Simulation summary

Task: estimate the SevenNet-0+D3(BJ) (machine-learned potential) result for CsAg2Br3 [Immm].
Answer: formation energy per atom -1.01 eV/atom

Q: What does optB88-vdW give for NaBaAgHfSe4 [I-4, No. 82] (remark: doubtful: it includes the strain energy of another functional's geometry)?
A: The formation energy per atom is -1.25 eV/atom.

Q: What does DFT-r2SCAN give for Mg14ZnSb [P-6m2, No. 187]?
A: The formation energy per atom is -0.03 eV/atom.

Task: estimate the PET-OMat-S (machine-learned potential) result for Sc2Fe7 [C2/m, No. 12].
Answer: formation energy per atom -0.13 eV/atom

Task: estimate the DFT-r2SCAN result for Cu2Au [Cmmm].
Answer: formation energy per atom -0.04 eV/atom

Task: estimate the DFT-r2SCAN result for Th2N2Po [I4/mmm, No. 139].
Answer: formation energy per atom -1.99 eV/atom

Task: estimate the DFT-r2SCAN result for Ga4SnO8 [C2/m].
Answer: formation energy per atom -2.03 eV/atom

Q: What does rev-vdW-DF2 give for SnMgSeTe [P6_3mc, No. 186]?
A: The formation energy per atom is -0.65 eV/atom.

Task: estimate the DFT-r2SCAN result for Ca2CrN3 [C2/c, No. 15].
Answer: formation energy per atom -1.12 eV/atom

Q: What does optB86b-vdW give for RaMg2Sb2 [P-3m1, No. 164]?
A: The formation energy per atom is -0.76 eV/atom.

Task: estimate the vdW-DF result for KNaAu2Se2 [Amm2, No. 38].
Answer: formation energy per atom -0.72 eV/atom

Q: What does DFT-r2SCAN give for Ta2Fe3Co4Pd9 [P4/mmm, No. 123]?
A: The formation energy per atom is -0.14 eV/atom.

Q: What does DFT (LDA) give for SrMgPd2Zn [I-4m2, No. 119]?
A: The formation energy per atom is -0.55 eV/atom.

Task: estimate the DFT-r2SCAN result for nickel germanide [P6/mmm, No. 191].
Answer: formation energy per atom -0.18 eV/atom

Q: What does PBE0 give for K3ScSi2O7 [P6_3/mmc, No. 194]?
A: The formation energy per atom is -2.79 eV/atom.

Q: What does DFT (LDA) give for WNbGeSi3 [Cm, No. 8] (remark: doubtful: it includes the strain energy of another functional's geometry)?
A: The formation energy per atom is -0.42 eV/atom.